Simulation summary

LaIr3P [I4mm] | r²SCAN | plasma energy: 3.38 eV | RMS Fermi velocity: 3.93 ×10⁵ m/s | ρλ: 17.7 ×10⁻¹⁶ Ω m² | minimum plasma frequency: 2.44 eV | plasma frequency along the direction where it is highest: 3.76 eV | resistivity–mean free path product along the best axis: 14.0 ×10⁻¹⁶ Ω m²
Mg5Ni [Pmma] | r²SCAN | plasma energy: 5.10 eV | RMS Fermi velocity: 7.01 ×10⁵ m/s | ρλ: 14.0 ×10⁻¹⁶ Ω m² | minimum plasma frequency: 5.02 eV | plasma frequency along the direction where it is highest: 5.22 eV | resistivity–mean free path product along the best axis: 13.6 ×10⁻¹⁶ Ω m²